First-principles data

PBE0 gives NiGa₂S₄ (nickel thiogallate) in C2/m a total spin moment per formula unit of 0.00 μB.